compound	symmetry	functional	result
Ba$_3$GeO	Pm$\bar{3}$m, cubic	DFT-PBEsol	volume of the conventional unit cell (Z = 1) 149.1 Å³; volume per atom 29.82 Å³
AgCu$_2$AsTe$_4$	I$\bar{4}$2m, tetragonal	DFT (r2SCAN)	unit-cell volume (Z = 2) 447.8 Å³
Mn-Fe-Pd compound MnFePd$_2$	I$\bar{4}$m2, tetragonal	DFT-PBEsol	unit cell volume 107.7 Å³; number of atoms in the cell 8; volume per atom 13.46 Å³
Ga$_5$N$_2$As$_3$	I$\bar{4}$m2, tetragonal	DFT (r2SCAN)	conventional cell volume (Z = 2) 348.7 Å³
potassium copper gallium selenide (K$_2$CuGa$_3$Se$_6$)	C2/c, monoclinic	revPBE+D3	unit-cell volume 2467 Å³; number of atoms in the cell 96; volume per atom 25.70 Å³
Mo2Mn2ZnAl2B2	Cmmm	DFT (r2SCAN)	conventional cell volume 222.3 Å³; number of formula units Z 2
NaCu$_3$ZrSe$_2$S$_2$	Cmm2, orthorhombic	DFT-PBEsol	unit cell volume (18 atoms) 381.5 Å³
Sr-Rh-Ga compound SrRhGa	P4/nmm, tetragonal	DFT (LDA)	volume of the conventional unit cell (6 atoms) 133.3 Å³
silver palladium oxide (Ag$_2$PdO$_2$)	Immm, orthorhombic	vdW-DF2	cell volume 156.0 Å³; number of formula units Z 2
ThCr2Si2-type SrCo$_2$Si$_2$	I4/mmm, tetragonal	DFT-PBEsol	cell volume (Z = 2) 158.9 Å³; volume per atom 15.89 Å³
perovskite ErScO$_3$	-	hybrid DFT (HSE06)	volume of the conventional unit cell 240.2 Å³; number of atoms in the cell 20
Cs$_2$SnAs$_2$Se$_9$	P2$_1$, monoclinic	r²SCAN+rVV10	unit cell volume 867.7 Å³; number of atoms in the cell 28